DFT results

HSE gives the titanium-zirconium pair (Ti_Hf–Zr_Hf) in baddeleyite-type HfO₂ (remark: shallow levels aren't counted) a highest stable charge state of 1 e and a most negative stable charge state of -2 e.